CsCdP3O6 in R3 by MACE-MPA-0+D3(BJ) (machine-learned potential) -> unit-cell volume (hexagonal axes, 33 atoms) 580.1 Å³
double perovskite Cs2NaBiI6 by r²SCAN -> unit-cell volume 1888 Å³, number of atoms in the cell 40
AgLi2CuS2 in P-6m2 by GGA-PBE -> unit-cell volume (Z = 1) 99.95 Å³, volume per atom 16.66 Å³
BaMgAg2As2O8 in P-3 by GGA-PBEsol -> unit-cell volume (Z = 1) 188.0 Å³
Al2BAs2Sb in Imm2 by LDA -> unit-cell volume 252.4 Å³, number of atoms in the cell 12
face-centered cubic Au by LDA -> unit-cell volume (4 atoms) 66.26 Å³
BaSr4O5 in C2/m by r2SCAN+rVV10 -> unit-cell volume 355.4 Å³, number of formula units Z 2
HfRhCuAl in F-43m by MACE-MPA-0 (machine-learned potential) -> unit-cell volume 246.6 Å³, number of formula units Z 4
TiMo2 in Fmmm by GGA-PBEsol -> unit-cell volume (Z = 4) 184.8 Å³
Ca4Ir2PdPtN4 in Fmmm by GGA-PBEsol -> unit-cell volume (Z = 4) 784.9 Å³
YAlCO in P63mc by GGA-PBEsol -> unit-cell volume (Z = 2) 105.6 Å³
K2PbPuCl8 in Pmmm by r2SCAN+rVV10 -> unit-cell volume (Z = 1) 336.2 Å³, volume per atom 28.02 Å³
Mo3Ag in Pm-3n by LDA -> unit-cell volume 120.9 Å³, number of formula units Z 2, volume per atom 15.12 Å³
Fe4Pd5 in P63/mcm by r²SCAN -> unit-cell volume (Z = 2) 254.0 Å³
RbCoHfS3 in P21/m by r²SCAN -> unit-cell volume 278.3 Å³, number of atoms in the cell 12
ZnBeGe2N4 in I-4 by r2SCAN+rVV10 -> unit-cell volume 162.7 Å³, number of atoms in the cell 16